r2SCAN meta-GGA run on Cd2HgZn3Te6 (space group P3m1) finished: electron effective mass = 0.08 mₑ
r²SCAN+SOC run on HgCdTeS (space group R3m), holes (remark: The undoped crystal's own electrons and holes change the coefficient by 10 μV/K or more up to 10¹⁹ per cm³ at 300 K, up to 10¹⁹ at 600 K and up to 10²⁰ at 900 K, and the second set's often at heavier doping and lower temperature too. Those values, of which some even have their sign reversed, hang on the gap, and on giving electrons and holes the same relaxation time. r2SCAN can close a real gap. HSE06 gives these bands a gap of 0.04 eV) finished: Seebeck coefficient at 300 K and a carrier concentration of 1e+18 cm⁻³ = 46 μV K⁻¹, Seebeck coefficient at 300 K and a carrier concentration of 1e+19 cm⁻³ = 144 μV K⁻¹, Seebeck coefficient at 300 K and a carrier concentration of 1e+20 cm⁻³ = 64 μV K⁻¹, Seebeck coefficient at 300 K and a carrier concentration of 1e+21 cm⁻³ = 22 μV K⁻¹